Crystal	Symmetry	Theory	Result
Zn6Ba5	P-6m2	PBEsol	volume of the unit cell 320.2 Å³; number of atoms in the cell 11
CaSc2O4	Fd-3m	r2SCAN	volume of the unit cell (Z = 8) 745.4 Å³
ilmenite-type ZnGeO3	R-3	r2SCAN	volume of the unit cell (hexagonal axes) 295.8 Å³; number of atoms in the cell 30; volume per atom 9.860 Å³
GaIn3N4	P3m1	LDA	volume of the unit cell 114.6 Å³; number of formula units Z 1
Ti2CIn	P63/mmc	PET-MAD-S 1.6 (machine-learned potential)	volume of the unit cell (8 atoms) 120.1 Å³; volume per atom 15.01 Å³
MgAl2SiN4	I-42m	r2SCAN	volume of the unit cell 167.5 Å³; number of atoms in the cell 16; volume per atom 10.47 Å³
Nowotny–Juza lithium zinc arsenide	-	LDA	volume of the unit cell (12 atoms) 195.4 Å³
WMoO6	P2/m	r²SCAN+U	volume of the unit cell 220.3 Å³; number of formula units Z 2